formula & symmetry & system & functional & formation energy of a 5 nm particle, from slabs that a learned potential relaxed and DFT didn't [eV per atom] \\
\hline
spinel AlO₄V₂ & Fd-3m & face: (0 0 1) & r²SCAN, with faces that a learned potential relaxed and DFT didn't & -2.668 \\
Ag₈Ga₄Sr & I4/mmm & - & r²SCAN+rVV10, with faces that a learned potential relaxed and DFT didn't & 0.014 \\